Simulation summary

[r2SCAN+rVV10] C8H12O4 (P-1), neutral H vacancy, site 2i at 0.29 0.82 0.54, H-rich: defect formation energy = 1.8 eV
[LAK] tetragonal Li₂HgBr₄ (lithium mercury bromide) (#111), neutral Va_Br, 28-site supercell, all Δμ = 0 relative to the elemental phases (remark: doubtful: it includes the strain energy of another functional's geometry): defect formation energy = 2.4 eV
[PBEsol] triclinic K₂PbSSe (#2), neutral Va_S, 30-site supercell, all Δμ = 0 relative to the elemental phases (remark: doubtful: it relaxed to a cell whose proportions differ from the given one's by over 8%): defect formation energy = 2.2 eV
[r2SCAN+rVV10] orthorhombic K₂TlCl₃ (potassium thallium chloride) (#71), neutral Va_Cl (site 2 of 2), 30-site supercell, all Δμ = 0 relative to the elemental phases: defect formation energy = 4.3 eV
[MS0] trigonal HfSSe₃Ta (#156), neutral Sᵢ, 24-site supercell, all Δμ = 0 relative to the elemental phases (remark: doubtful: it includes the strain energy of another functional's geometry): defect formation energy = 1.0 eV
[r2SCAN] monoclinic Hf₃Ta₄NbC₈ (hafnium tantalum niobium carbide) (#8), neutral Va_Ta (site 4 of 4), 48-site supercell, all Δμ = 0 relative to the elemental phases: defect formation energy = 4.4 eV
[r2SCAN] monoclinic CuO₆P₂ (#15), neutral Va_O, 8f site at (0.22, 0.41, 0.83), O-rich conditions: defect formation energy = 3.9 eV
[MS0] monoclinic Y-Ag-Al compound YAg₇Al₅ (#5), neutral Ag_Al (site 2 of 3), 26-site supercell, all Δμ = 0 relative to the elemental phases (remark: doubtful: it includes the strain energy of another functional's geometry): defect formation energy = 0.3 eV
[AM05] trigonal CNbSnV (#164), neutral Va_C (next to 6 V), 32-site supercell, all Δμ = 0 relative to the elemental phases (remark: doubtful: it includes the strain energy of another functional's geometry): defect formation energy = 2.3 eV
[PET-MAD-S 1.6 (machine-learned potential)] cubic Sr-Pd-Ag compound SrPd₄Ag (#216), neutral Va_Pd, 24-site supercell, all Δμ = 0 relative to the elemental phases: defect formation energy = 1.4 eV
[r2SCAN] orthorhombic Mg-Y-Ag compound Mg₂YAg (#63), neutral Oᵢ, 32-site supercell, all Δμ = 0 relative to the elemental phases: defect formation energy = -5.1 eV
[BEEF-vdW] ScNb2Rh9 (P4/mmm), neutral Nb-on-Rh antisite (site 4 of 4), 48-atom cell, from the pure elements (remark: doubtful: it includes the strain energy of another functional's geometry): defect formation energy = 0.7 eV
[HSE06] Rb2TeN2 (C2/c), neutral Te vacancy, 30-atom cell, from the pure elements (remark: doubtful: it includes the strain energy of another functional's geometry): defect formation energy = 4.0 eV
[PET-OMat-S (machine-learned potential)] tetragonal Pt-Pd-Ni compound Pt₂PdNi₉ (#123), neutral Va_Pd, 48-site supercell, all Δμ = 0 relative to the elemental phases: defect formation energy = 1.7 eV
[TM] Bi5SbS4Te5 (P1), neutral Bi-on-Te antisite (next to 2 Bi and 1 Sb), 30-atom cell, from the pure elements (remark: doubtful: it includes the strain energy of another functional's geometry): defect formation energy = 0.6 eV
[r2SCAN] Zn5S3Te2 (Cm), neutral Te-on-S antisite (site 1 of 3), 30-atom cell, from the pure elements: defect formation energy = 0.9 eV
[r2SCAN] orthorhombic Ca₃Pd₄As₄ (calcium palladium arsenide) (#71), neutral Va_Pd, Wyckoff 4i, x = 0, y = 0, z = 0.25, palladium-rich growth: defect formation energy = 1.0 eV
[r2SCAN+rVV10] Ga2SbAs (I-42d), neutral Ga vacancy, Ga-rich: defect formation energy = 2.6 eV
[optB88-vdW] Cs2Li2ZrSe4 (C222), neutral Li vacancy (site 2 of 2), 36-atom cell, from the pure elements (remark: doubtful: it includes the strain energy of another functional's geometry): defect formation energy = 3.0 eV
[r2SCAN] chalcopyrite AgGaS₂ (#122), neutral Va_S, S-rich regime: defect formation energy = 2.6 eV
[HSE06] tetragonal Y-Rh-In-Ga compound YRhInGa₄ (#123), neutral In_Rh, 28-site supercell, all Δμ = 0 relative to the elemental phases (remark: doubtful: it includes the strain energy of another functional's geometry): defect formation energy = 4.0 eV
[PBEsol] monoclinic ordered In₀.₆Al₀.₄P (#8), neutral Al_In (site 2 of 3), 30-site supercell, all Δμ = 0 relative to the elemental phases: defect formation energy = -0.7 eV
[HSE06] Ti6C5F (C2/m), neutral Ti vacancy (site 1 of 2), 36-atom cell, from the pure elements (remark: doubtful: it includes the strain energy of another functional's geometry): defect formation energy = 6.5 eV
[r2SCAN+D4] trigonal ordered AlP₀.₅As₀.₅ (#156), neutral Va_P (site 2 of 4), 64-site supercell, all Δμ = 0 relative to the elemental phases: defect formation energy = 4.6 eV